Simulation summary

compound  space group  case  theory  remark  insertion voltage for a single Al atom [V]
Ti2SiC  P63/mmc  aluminum in an interstitial position  r²SCAN  sensitive to the k-mesh  -0.43